Computed values

| Crystal | Symmetry | Theory | Result |
|---|---|---|---|
| ordered ZnSn0.5Si0.5Sb2 | I-4, tetragonal | HSE06 | volume of the unit cell (16 atoms) 473.1 Å³ |
| Gd(SeO3)Cl | Pnma, orthorhombic | r2SCAN | cell volume V 460.1 Å³; number of formula units Z 4 |
| C6H16B2Cl4N2 | P-1 | rVV10 | unit cell volume 291.1 Å³; number of formula units Z 1; volume per atom 9.702 Å³ |
| SnO2 (tin(IV) oxide) | P63mc, hexagonal | PET-MAD-S 1.6+D3(BJ) (machine-learned potential) | volume of the unit cell (6 atoms) 78.61 Å³ |
| K3As2F9 | R32 | r2SCAN+rVV10 | unit-cell volume (hexagonal axes, Z = 3) 782.0 Å³; volume per atom 18.62 Å³ |
| NiPd5 | C2/m, monoclinic | r2SCAN | cell volume 173.2 Å³; number of atoms in the cell 12; volume per atom 14.43 Å³ |
| RbHfAsSe | P4/nmm, tetragonal | r2SCAN | cell volume 259.2 Å³; number of formula units Z 2 |
| SnSi2Ge3 | I-4m2, tetragonal | PET-OMat-S (machine-learned potential) | unit-cell volume (Z = 2) 292.6 Å³ |
| Cu2CdSiS2Te2 | Fmm2 | N12 | unit cell volume 733.1 Å³; number of atoms in the cell 32 |
| Sr3In2As4 | C2/c, monoclinic | r2SCAN+rVV10 | conventional cell volume 1041 Å³; number of formula units Z 4 |
| TiNb2Si2C5 | P3m1, trigonal | r2SCAN+D3(BJ)-ATM | unit cell volume 123.1 Å³; number of formula units Z 1 |
| Li3PtSi | R3m, rhombohedral | PBEsol | cell volume V (hexagonal axes, Z = 3) 202.8 Å³ |
| ErHgSn | P63/mmc, hexagonal | r2SCAN | volume of the conventional unit cell (Z = 4) 303.7 Å³ |
| moncheite (platinum ditelluride) | - | HSE06+D3(BJ) | unit cell volume 69.21 Å³; number of formula units Z 1; volume per atom 23.07 Å³ |
| Hg7STe6 | I-4m2, tetragonal | PBEsol | conventional cell volume 929.5 Å³; number of atoms in the cell 28 |
| Y3Ag2In | P4/mmm, tetragonal | PET-OMAD-S (machine-learned potential) | unit-cell volume 143.1 Å³; number of formula units Z 1 |